Simulation summary

| crystal | symmetry | case | method | remark | result |
|---|---|---|---|---|---|
| Sm3MnGaS7 | P63, no. 173 | - | DFT-r2SCAN | - | modulus of rigidity (G) 34.9 GPa; Young's modulus (Y) 88.4 GPa; Poisson's ratio 0.27; calculated density 5.12 g/cm³; bulk modulus 62.9 GPa; universal anisotropy factor AU 0.35 |
| Ge3S2Se | P4/mmm, no. 123 | - | revTPSS | - | calculated band-gap energy 0.0 eV |
| (001)-oriented TmPdAl surface | Pnma, no. 62 | terminated by Tm over Pd | DFT-r2SCAN | - | isotropic surface stress f (tensile positive) 2.0 N/m |
| WO(P2O7) | C2/m, no. 12 | Ta on the W site | DFT-HSE06 | - | trap level Et − Ev (+/0) 0.65 eV; trap depth Ec − Et (+/0) 2.94 eV; trap level Et − Ev (0/-) 1.22 eV; trap depth Ec − Et (0/-) 2.37 eV |
| Hg3SnO2F6 | P-3m1, no. 164 | - | r²SCAN+rVV10 | - | hole effective mass mh* in the (001) plane 3.4 m₀; hole effective mass along the c axis 6.4 m₀ |
| Ti4Fe3Pd | P4/mmm, no. 123 | - | DFT-r2SCAN | - | density of electronic states at εF 0.65 per eV per atom |
| Mo2O5 | C2/c, no. 15 | - | r²SCAN+U | - | ΔE = E(FM) − E(lowest order, noncollinear included) 2 meV per magnetic atom |
| Cu6GaAl | Pmm2 | - | DFT-r2SCAN | metallic, and in good metals electrons carry most of the heat | bulk/shear modulus ratio 3.00; speed of longitudinal sound waves 5.15 km/s; S-wave velocity VS 2.48 km/s; average elastic wave velocity vm 2.78 km/s; θD 361 K; κ_min 1.1 W/mK |
| ScZr2N3 | P-3m1, no. 164 | lattice parameters set to YZr2N3 values | PET-OMat-S (machine-learned potential) | without LO-TO splitting | highest phonon wavenumber at q = 0 (without LO–TO splitting) 465 1/cm |
| Ba2ZrFeO6 | Fm-3m | - | DFT-r2SCAN | - | average volume per atom 13 A^3/atom |
| Ti6Bi2P | P-62m | (10-10) surface, 6.3 Å film | AM05 | - | electron work function 3.5 eV |
| Ti2PdPtIn2 | P-6m2 | - | DFT-r2SCAN | metallic, and in good metals electrons carry most of the heat | bulk/shear modulus ratio 3.13; speed of longitudinal sound waves 4.47 km/s; S-wave velocity VS 2.12 km/s; average elastic wave velocity vm 2.38 km/s; θD 273 K; κ_min 0.72 W/mK |
| HgTc2O8 | P-3m1 | - | r²SCAN+rVV10 | - | CBM effective mass 3.30 m₀ |
| NaKBr2 | Fm-3m | - | WC+SOC | - | calculated lowest direct bandgap 3.507 eV |
| Ba3Al2(HPO3)6 | R-3 | - | DFT-r2SCAN | - | formation energy relative to the convex hull 0.0 meV atom⁻¹; cohesive energy (E_coh) 5.21 eV atom⁻¹; calculated density 3.58 g/cm³ |
| Ba8Pt3Au | R-3m, no. 166 | - | r²SCAN+rVV10 | - | avg. Bader charge (Ba) 0.87 e; avg. Bader charge (Pt) -1.79 e; avg. Bader charge (Au) -1.54 e |
| cubic Sc2O3 | - | complex formed by Al on the Sc site and Mg on the Sc site | DFT-r2SCAN | the host may rearrange around Al_Sc–Mg_Sc(+1); the host may rearrange around Al_Sc–Mg_Sc(+2) | trap level Et − Ev (2+/+) -0.19 eV |
| HoBi2O4Cl | P4/mmm | at 600 K | DFT-r2SCAN | - | phonon thermal conductivity 3.2 W/mK; lattice thermal conductivity κ_pure of isotopically pure material 3.2 W/mK; κ_lat (grain size 100 nm) 2.8 W/mK; lattice contribution to the thermal diffusivity 1.4 mm²/s; ρc_v 2.39 MJ/(m³ K); heat-capacity-weighted anharmonic linewidth (% of frequency) 6.4 |
| RbNi2Te3 | P-3m1, no. 164 | - | r²SCAN+rVV10 | - | formation energy relative to the convex hull 49 meV atom⁻¹; cohesive energy (E_coh) 3.46 eV atom⁻¹; calculated density 5.66 g/cm³; SOC-corrected formation energy -0.427 eV atom⁻¹ |
| MnMoO3(SeO3)·H2O | P-1, no. 2 | - | r²SCAN+U | - | average volume per atom 12 A^3/atom |
| NiTi4S8 | R-3m, no. 166 | - | DFT-r2SCAN | - | density of electronic states at εF 0.47 per eV per atom |
| NaPuCl6 | P-31m | - | r²SCAN+rVV10 | - | splitting between the top valence band and the next same-spin band 0.00 eV |
| NiBi4 | P4/nbm, no. 125 | - | r²SCAN+rVV10 | - | color coordinate L* 85; color coordinate a* 0.00; b* coordinate in CIELAB colour space 0.00; C*ab 0.00 |
| La7Ru2Ag2 | Imm2, no. 44 | - | DFT-r2SCAN | - | La 5d orbital occupancy per atom 2.2; centroid of the occupied La 5d PDOS (EF = 0) -1.54 eV; La 4f orbital occupancy per atom 0.2; centroid of the occupied La 4f PDOS (EF = 0) -1.46 eV; Ru 4d orbital occupancy per atom 7.4; centroid of the occupied Ru 4d PDOS (EF = 0) -1.99 eV |